| formula | symmetry | functional | result |
|---|---|---|---|
| Hf2Ce2O5Se2 | I4/mmm | DFT-r2SCAN | hole mass (in the ab plane) 2.7 m_e |
| PaCoAcO5 | C2/c | r2SCAN+U | hole mass (along b) 6.7 m_e; hole mass (at 11° from [101]) 11 m_e; hole mass (at 5° from [10−1]) 14 m_e |
| CsK2TlBr4 | P2/m | r2SCAN+rVV10 | hole mass (at 2° from the normal to the ab plane) 1.4 m_e; hole mass (along b) 4.9 m_e; hole mass (at 2° from a) 9.0 m_e |
| β-SrCN2 | - | DFT-r2SCAN | hole mass (in the ab plane) 1.9 m_e; hole mass (along c) 0.64 m_e |
| Eu2TeI2 | R-3m | r2SCAN+rVV10 | hole mass (in the ab plane) 3.9 m_e; hole mass (along c) 39 m_e |
| CsMnC2O6 | P-1 | r2SCAN+U | hole mass (at 19° from the normal to the ac plane) 6.1 m_e; hole mass (at 13° from a) 17 m_e |
| CsBeVTe3 | P21/m | r2SCAN+rVV10 | hole mass (along [101]) 0.18 m_e; hole mass (along b) 0.97 m_e; hole mass (at 2° from [10−1]) 7.0 m_e |
| Ba3SeS2 | P-3m1 | r2SCAN+rVV10 | hole mass (in the ab plane) 1.1 m_e; hole mass (along c) 1.2 m_e |
| ZrPb3Na2S6 | C2/m | DFT-r2SCAN | hole mass (at 3° from [101]) 0.23 m_e; hole mass (along b) 0.55 m_e; hole mass (at 3° from [10−1]) 0.56 m_e |
| CaSiO3-walstromite | - | DFT-r2SCAN | hole mass (at 37° from a) 1.1 m_e; hole mass (at 37° from the normal to the ac plane) 37 m_e |
| Ag2RbCs3As2 | Pm | r2SCAN+rVV10 | hole mass (at 5° from [10−1]) 1.2 m_e; hole mass (at 2° from [101]) 2.8 m_e; hole mass (along b) 3.5 m_e |
| K2AsH | Cmcm | r2SCAN+rVV10 | hole mass (along b) 1.6 m_e; hole mass (along c) 7.7 m_e; hole mass (along a) 8.3 m_e |
| Mg5B3O9F | Pnma | DFT-r2SCAN | hole mass (along c) 2.3 m_e; hole mass (along a) 12 m_e; hole mass (along b) 16 m_e |
| ilmenite-type VMnO3 | P-1 | r2SCAN+U | hole mass (at 15° from [10−1]) 6.1 m_e; hole mass (at 20° from the normal to the ac plane) 15 m_e; hole mass (at 15° from [101]) 26 m_e |
| TiGa2SrO6 | C2/c | DFT-r2SCAN | hole mass (at 5° from a) 3.9 m_e; hole mass (along b) 8.2 m_e; hole mass (at 5° from the normal to the ab plane) 8.2 m_e |
| Tl3LaPu2Se6 | C2/m | r2SCAN+rVV10 | hole mass (normal to the bc plane) 15 m_e; hole mass (along b) 22 m_e; hole mass (along c) 44 m_e |
| SnK2Cl4F2 | C2/m | r2SCAN+rVV10 | hole mass (at 4° from the normal to the ab plane) 1.1 m_e; hole mass (along b) 1.4 m_e; hole mass (at 4° from a) 12 m_e |
| Ba2HCl2F | P4/nmm | DFT-r2SCAN | hole mass (in the ab plane) 5.1 m_e |
| C10H8Dy2N4O14S | C2/c | r2SCAN+rVV10 | hole mass (along c) 2.1 m_e; hole mass (along b) 3.9 m_e; hole mass (normal to the bc plane) 26 m_e |
| LiAgCl4 | C2/c | r2SCAN+rVV10 | hole mass (along b) 0.95 m_e; hole mass (at 7° from the normal to the ab plane) 2.8 m_e; hole mass (at 7° from a) 7.3 m_e |
| CsTiCl3 | C2/m | r2SCAN+U+rVV10 | hole mass (along a) 12 m_e; hole mass (along b) 37 m_e |
| C12H10Cl3P | C2/c | r2SCAN+rVV10 | hole mass (at 11° from the normal to the ab plane) 4.1 m_e; hole mass (at 11° from a) 9.8 m_e; hole mass (along b) 20 m_e |
| CeSF | P4/nmm | DFT-r2SCAN | hole mass (in the ab plane) 2.0 m_e |
| TaYSr2O6 | I4/m | DFT-r2SCAN | hole mass (in the ab plane) 2.6 m_e; hole mass (along c) 7.4 m_e |
| CH2ClI | Pna2_1 | r2SCAN+rVV10 | hole mass (along b) 4.8 m_e; hole mass (along c) 7.5 m_e; hole mass (along a) 11 m_e |
| Sr3Ba3As4P2 | P-62m | r2SCAN+rVV10 | hole mass (in the ab plane) 1.6 m_e; hole mass (along c) 0.54 m_e |
| CrAsO4 | Cmmm | r2SCAN+U | hole mass (along b) 2.0 m_e; hole mass (along a) 2.6 m_e; hole mass (along c) 3.2 m_e |
| CoLaCaO4 | I4mm | r2SCAN+U | hole mass (in the ab plane) 3.8 m_e; hole mass (along c) 17 m_e |
| Rb2RuTe3O12 | R-3m | DFT-r2SCAN | hole mass (in the ab plane) 6.4 m_e; hole mass (along c) 17 m_e |
| Sn5F12 | P2_1/c | DFT-r2SCAN | hole mass (at 6° from [10−1]) 1.5 m_e; hole mass (at 12° from [101]) 3.6 m_e; hole mass (along b) 17 m_e |
| Cm2PoO2 | I4/mmm | DFT-r2SCAN | hole mass (in the ab plane) 0.31 m_e |
| Ag2SiF6 | C2/m | DFT-r2SCAN | hole mass (at 11° from the normal to the ab plane) 7.5 m_e; hole mass (along b) 16 m_e; hole mass (at 11° from a) 21 m_e |